DFT results

DFT-r2SCAN predicts that cubic Li₂₃Sr₆ (Fm3̄m) has a number of electrons outside the atoms per formula unit of 24.62.